DFT results

Formula	Symmetry	Functional	Mean fractional phonon linewidth ⟨Γ/ω⟩ at T = 300 K from vdW-corrected r²SCAN [%]
InSb3S6	Cmc21	Boltzmann equation in r²SCAN+rVV10	17.1